Simulation summary

With r²SCAN, we obtain for orthorhombic Ca2Ga2GeO7 (Cmm2) a unit-cell volume (48 atoms) of 651.4 Å³. With GGA-PBEsol, we obtain for triclinic Bi2Te2SeS (P-1) a unit-cell volume of 360.6 Å³ and a number of formula units Z of 2. With GFN1-xTB (tight binding), we obtain for tetragonal SiSn (I-4m2) a unit-cell volume of 75.62 Å³, a number of formula units Z of 2 and a volume per atom of 18.90 Å³. Calculations on cryolite-type trisodium hexahydroaluminate with r2SCAN+rVV10 yield a unit-cell volume of 218.8 Å³ and a number of atoms in the cell of 20. With WC, we obtain for tetragonal Cu5Ag3 (I4/mmm) a unit-cell volume (16 atoms) of 217.2 Å³. Calculations on tetragonal KAlTe2 (P4_2/m) with GGA-PBEsol yield a unit-cell volume (8 atoms) of 372.8 Å³. With DFT-LDA, we obtain for BiTaSe4 (P2/m) a unit-cell volume (Z = 1) of 145.7 Å³. Calculations on rhombohedral Ti5AlSiC3 (R3m) with r²SCAN yield a unit-cell volume (hexagonal axes) of 383.1 Å³ and a number of formula units Z of 3. Calculations on rhombohedral ordered Ge0.25Si0.75 (R3m) with GFN1-xTB (tight binding) yield a unit-cell volume (hexagonal axes) of 270.4 Å³ and a number of atoms in the cell of 12. With GGA-PBE, we obtain for BAlN2 (P-4m2) a unit-cell volume (4 atoms) of 32.88 Å³. Calculations on cubic GaCu3 (Pm-3m) with GGA-PBE yield a unit-cell volume (Z = 1) of 51.22 Å³. Calculations on CsNiO2 (Pbca) with r2SCAN+U yield a unit-cell volume of 1128 Å³ and a number of atoms in the cell of 64. Calculations on cubic Hf3Sb (Pm-3m) with BEEF-vdW yield a unit-cell volume of 86.49 Å³ and a number of atoms in the cell of 4. Calculations on MgTl2SiSe4 (I-42m) with HSE yield a unit-cell volume (16 atoms) of 436.2 Å³. Calculations on rhombohedral CaPb2 (R-3m) with DFT-LDA yield a unit-cell volume (hexagonal axes) of 286.7 Å³ and a number of atoms in the cell of 9. With SevenNet-0 (machine-learned potential), we obtain for monoclinic Na3SiTe3 (C2/m) a unit-cell volume of 886.4 Å³, a number of formula units Z of 4 and a volume per atom of 31.66 Å³. With PET-OMat-S+D3(BJ) (machine-learned potential), we obtain for wurtzite ZnS (P63mc) a unit-cell volume (4 atoms) of 77.91 Å³ and a volume per atom of 19.48 Å³. Calculations on layered LiCoO2 (R-3m) with r²SCAN yield a unit-cell volume (hexagonal axes) of 95.28 Å³, a number of formula units Z of 3 and a volume per atom of 7.940 Å³. With r²SCAN, we obtain for trigonal LiScBe2Si2 (P-3m1) a unit-cell volume (6 atoms) of 80.70 Å³. With MACE-MPA-0 (machine-learned potential), we obtain for orthorhombic CuBiO3 (Pnma) a unit-cell volume of 262.6 Å³ and a number of formula units Z of 4. Calculations on rhombohedral LaHAt2 (R3m) with vdW-DF2 yield a unit-cell volume (hexagonal axes, 12 atoms) of 423.8 Å³. Calculations on triclinic Zr2I2BrCl (P1) with r2SCAN+D3(BJ) yield a unit-cell volume of 350.8 Å³, a number of atoms in the cell of 12 and a volume per atom of 29.24 Å³. With GGA-PBEsol, we obtain for Mn2CoNi (P4/mmm) a unit-cell volume of 46.05 Å³ and a number of atoms in the cell of 4. Calculations on monoclinic CuCd2F8 (C2/m) with r²SCAN yield a unit-cell volume (22 atoms) of 271.7 Å³.